DFT results

Crystal & Symmetry & System & Theory & Work function φ [eV] \\
\hline
Ru2PdGa3 & Cmmm & (110) surface, ending in Pd over Ga & r2SCAN & 4.21 \\
Au$_{4}$Ti(101) surface & #87 & terminated by half a plane of Au over Au and Au & r2SCAN & 4.77 \\
ZnPt$_{5}$Mn$_{2}$(100) surface & #55 & thickness t = 13.6 Å & PBEsol & 4.66 \\
FeSbTe(010) surface & #14 & - & r2SCAN & 4.61 \\
Heusler SnPd$_{2}$Sc(110) surface & #225 & thickness t = 4.6 Å & r2SCAN & 3.84 \\
Pd$_{3}$Ca$_{2}$Sb(10$\bar{1}$0) surface & #194 & thickness t = 4.8 Å & r2SCAN & 3.05 \\
AlMoSb & - & thin film exposing the (100) face, ~9 Å thick, outermost Al replaced by In & LDA & 4.33 \\
Os$_{2}$ReZr$_{6}$(102) surface & #140 & - & r2SCAN & 3.76 \\
Bi$_{3}$Co(010) surface & #14 & terminated by Bi over 2 Bi & r2SCAN+rVV10 & 3.99 \\
Al$_{3}$AuRu$_{2}$(110) surface & #123 & thickness t = 4.3 Å & LDA & 5.03 \\
β-V$_{2}$O$_{5}$P(110) surface & #141 & terminated by half a plane of V$_{2}$O$_{4}$ over OP, V$_{2}$O$_{4}$ and OP & r2SCAN & 4.42 \\
Ti$_{6}$ZnN$_{4}$(0001) surface & #194 & - & r2SCAN & 3.68 \\